formula  symmetry  case  functional  formation energy with Fermi level in mid gap [eV]
Ta₂Bi₄O₁₁  P-1  Ti_Ta, 2i site at (0.42, 0.7, 0.69), under the growth conditions most favorable for the defect  r²SCAN with HSE06 band edges  -0.05